## ZnAuRh2Ba4 in P-6m2, No. 187
r2SCAN+rVV10 results
energy above the convex hull: 67 meV/atom
cohesive energy per atom: 3.60 eV per atom
DOS at the Fermi level: 0.78 per eV per atom
Sommerfeld parameter γ from the bare DOS at E_F: 14.72 mJ/(mol K²)
D_calc: 5.67 g/cm^3
formation energy E_f calculated with spin–orbit coupling (SOC): -0.349 eV per atom